Calculated properties

According to GW (G₀W₀@r2SCAN), F$_{3}$Ga$_{2}$ (C2/m) has an onset of strong absorption (10 per μm) of 4.849 eV, a reflectance at 589 nm of 9.832 %, a refractive index at 589 nm of 1.914, an extinction coefficient at 589 nm of 0.000, a refractive index at 193 nm of 2.211 and an extinction coefficient at 193 nm of 1.695.

At the RPBE level, a C$_{3}$CdHf$_{4}$(0001) slab (P6$_{3}$/mmc) shows an adsorption energy of O by RPBE of -3.238 eV.

According to SevenNet-0 (machine-learned potential), Ti6SnGeN2 (Amm2) (1 + 1 superlattice) has an elastic Debye temperature of 407.0 K.

At the r2SCAN+rVV10 level, Sr2Se3 (C2/c) shows a mean electron mass of 0.53 electron masses.

At the HSE level, AlSb$_{5}$Sn$_{4}$ (R3m) shows a computed band gap of 0.48 eV.

At the optB88-vdW level, ordered Rb$_{0.5}$Na$_{0.5}$CaP (P4mm) shows a hole mass (harmonic mean over directions) of 0.758 m_e.

At the r2SCAN+rVV10 level, Ba$_{4}$Br$_{2}$PdS (P2/m) shows a magnetisation of 0.064 T and a spin polarisation at Fermi level of 41 %.

According to r2SCAN+rVV10 with HSE06 band edges, Fm-3m KF(100) on F-43m BeSe(100), fit 2 has a valence offset (film less substrate) of -5.27 eV and a conduction offset (film less substrate) of -0.207 eV.